Simulation summary

According to ab initio molecular dynamics (r²SCAN, at a learned potential's melting point), Sc3ReO (space group No. 12) (temperature: melting, phases: both) has a volume of the solid at the calculated melting point from ab initio molecular dynamics of 16.98 Å³/atom.